Calculated properties

r2SCAN predicts that Nb2Pd3Se8 in Pbam has a K/G of 1.45, a longitudinal sound velocity v_L of 2.79 km/s, a transverse acoustic velocity of 1.67 km/s, a Debye-averaged speed of sound of 1.85 km/s, a Debye temperature T_D of 192 K and a glass limit of κ_lat of 0.42 W/m-K.